{"compound": "MnCrF6", "space_group": "I4/mmm", "method": "DFT-r2SCAN", "cell volume per atom [Å^3/atom]": 14.0}
{"compound": "TaNbMo", "space_group": "No. 107", "method": "SevenNet-0 (machine-learned potential)", "cell volume per atom [Å^3/atom]": 17.5}
{"compound": "Hg₄TaCl₆", "space_group": "No. 40", "method": "r²SCAN+rVV10", "cell volume per atom [Å^3/atom]": 26.3}
{"compound": "Mo2RuCu", "space_group": "P4mm", "method": "PET-OMat-S (machine-learned potential)", "cell volume per atom [Å^3/atom]": 14.4}
{"compound": "CuRh", "space_group": "R-3m", "system": "1 + 1 superlattice", "method": "DFT-PBE", "cell volume per atom [Å^3/atom]": 13.3}
{"compound": "K2ClF", "space_group": "P4/mmm", "method": "DFT-PBE", "cell volume per atom [Å^3/atom]": 27.3}
{"compound": "cubic Rb₂TiF₆", "space_group": "No. 225", "method": "DFT-r2SCAN", "cell volume per atom [Å^3/atom]": 17.5}
{"compound": "LiMn(SO₄)F", "space_group": "No. 2", "method": "DFT-r2SCAN", "cell volume per atom [Å^3/atom]": 11.8}